According to r2SCAN meta-GGA, the 99Ru Mössbauer spectrum of Mg6RuZn12 in R-3 has an isomer shift against Ru metal (Ru) of -0.43 mm/s, a quadrupole coupling (Ru) of -0.37 mm/s, a field gradient Vzz (Ru) of -4.78 ×10²¹ V/m² and a field gradient's asymmetry (Ru) of 0.00.
At the r2SCAN meta-GGA level, the 99Ru Mössbauer resonance in monoclinic Rb4RuO4 in C2/m, #12 shows an isomer shift against Ru metal (Ru) of 0.39 mm/s, a quadrupole coupling (Ru) of 0.10 mm/s, a field gradient Vzz (Ru) of 1.26 ×10²¹ V/m² and a field gradient's asymmetry (Ru) of 0.46.
According to r2SCAN meta-GGA, the 99Ru Mössbauer resonance in hexagonal Y3RuIn5 in P-62m, #189 has an isomer shift against Ru metal (Ru) of -0.40 mm/s, a quadrupole coupling (Ru) of -0.20 mm/s, a field gradient Vzz (Ru) of -2.53 ×10²¹ V/m² and a field gradient's asymmetry (Ru) of 0.00.
At the r2SCAN meta-GGA level, the 99Ru Mössbauer resonance in monoclinic Mg2RuGe2 in C2/m, #12 shows an isomer shift against Ru metal (Ru) of -0.41 mm/s, a quadrupole coupling (Ru) of -0.43 mm/s, a field gradient Vzz (Ru) of -5.52 ×10²¹ V/m² and a field gradient's asymmetry (Ru) of 0.57.